Task: estimate the r2SCAN meta-GGA result for YGaGe (I4$_1$md).
Answer: EFG tensor eigenvalue V$_{zz}$ for Ge -5.24 ×10²¹ V/m², EFG asymmetry parameter η at the Ge site 0.37, size of the Ge NMR quadrupolar coupling C$_Q$ 24.8 MHz and highest-frequency Ge NQR line 4.09 MHz